InGa3O6 (Cm) by r2SCAN → volume of the unit cell 228.8 Å³, number of formula units Z 2
orthorhombic LiBiFe2O6 (Fdd2) by r2SCAN+U → volume of the unit cell 920.8 Å³, number of formula units Z 8
trigonal Ta4MoS8 (P-3m1) by PBE+D3(BJ) → volume of the unit cell (Z = 1) 223.6 Å³
orthorhombic TiTaGe2 (Pmm2) by PBEsol → volume of the unit cell (4 atoms) 64.31 Å³
trigonal YTiAsO6 (P312) by r2SCAN+U+rVV10 → volume of the unit cell (Z = 1) 103.8 Å³
cubic Rb2PdCuF6 (Fm-3m) by r2SCAN+rVV10 → volume of the unit cell 574.9 Å³, number of atoms in the cell 40
Na5Co3F14 (P21/c) by r2SCAN+U → volume of the unit cell 543.0 Å³, number of formula units Z 2
hexagonal ThNiAl (P-62m) by PBEsol → volume of the unit cell (9 atoms) 169.1 Å³, volume per atom 18.79 Å³
tetragonal La2Co2SnSi (P4mm) by PBEsol (remark: doubtful: it relaxed to a cell whose proportions differ from the given one's by over 8%) → volume of the unit cell 125.5 Å³, number of atoms in the cell 6
HgCdI4 (C2/m) by HSE06+D3 → volume of the unit cell 413.6 Å³, number of atoms in the cell 12, volume per atom 34.47 Å³
cubic silica (SiO2) (Ia-3d) by r2SCAN → volume of the unit cell 1040 Å³, number of formula units Z 24
cubic TaNiSi (F-43m) by SevenNet-l3i5 (machine-learned potential) → volume of the unit cell 178.6 Å³, number of atoms in the cell 12, volume per atom 14.89 Å³
InGaN2 (R3m) by TPSS → volume of the unit cell (hexagonal axes) 165.2 Å³, number of atoms in the cell 12, volume per atom 13.77 Å³
hexagonal Y3CuP3 (P6_3/mmc) by r2SCAN → volume of the unit cell (Z = 2) 285.7 Å³
cubic SiSn (Fm-3m) by PBE → volume of the unit cell 180.7 Å³, number of atoms in the cell 8, volume per atom 22.58 Å³
trigonal NbZrN2 (P3m1) by vdW-DF → volume of the unit cell (Z = 1) 59.12 Å³, volume per atom 14.78 Å³
rhombohedral CdSbSe2I (R3m) by r2SCAN → volume of the unit cell (hexagonal axes, 15 atoms) 450.5 Å³
hexagonal W2Ti3C5 (P-6m2) by r2SCAN+rVV10 → volume of the unit cell (Z = 1) 105.2 Å³, volume per atom 10.52 Å³
orthorhombic LaCuMg2Se4 (Cmcm) by r2SCAN → volume of the unit cell (Z = 4) 707.8 Å³, volume per atom 22.12 Å³
orthorhombic GaAlP2 (Pmc2_1) by HSE06 → volume of the unit cell 163.8 Å³, number of atoms in the cell 8
trigonal Ga2AlP2Sb (P3m1) by LDA → volume of the unit cell 135.8 Å³, number of atoms in the cell 6
BeTe (P42/mnm) by r2SCAN → volume of the unit cell (8 atoms) 190.1 Å³, volume per atom 23.76 Å³
filled beta-cristobalite-type CsTaN2 (Fd-3m) by PET-OMat-S (machine-learned potential) → volume of the unit cell (Z = 8) 719.5 Å³
tetragonal Ca2TiNbO6 (P4/mmm) by PBEsol → volume of the unit cell 120.3 Å³, number of atoms in the cell 10
HfRuFeGe (F-43m) by r2SCAN → volume of the unit cell 225.7 Å³, number of atoms in the cell 16
Pt3Zn (I4/mmm) by HSE06 → volume of the unit cell 118.9 Å³, number of atoms in the cell 8
hexagonal Re3N (P6_3/mmc) by r2SCAN → volume of the unit cell (Z = 2) 97.84 Å³, volume per atom 12.23 Å³
trigonal Fe3Co2Pt (P-3m1) by r2SCAN → volume of the unit cell (6 atoms) 74.61 Å³
cubic KNpB12 (Fm-3m) by r2SCAN → volume of the unit cell (Z = 4) 576.2 Å³
rock-salt ZrN (Fm-3m) by optB86b-vdW → volume of the unit cell 95.84 Å³, number of formula units Z 4
cubic Cs2InCrCl6 (Fm-3m) by PBEsol (remark: not the ground state) → volume of the unit cell 1157 Å³, number of formula units Z 4, volume per atom 28.93 Å³
monoclinic Y2Mg2Co (C2/c) by r2SCAN → volume of the unit cell 484.0 Å³, number of atoms in the cell 20